According to derived from AFQMC on cohesion (with the RPA's size correction), trigonal NaLiCdO$_{2}$ [No. 156] has an electron correlation contribution to the cohesive energy of 1.52 eV per atom.